PBEsol run on thortveitite-type YDS finished: unit-cell volume (Z = 2) = 284.9 Å³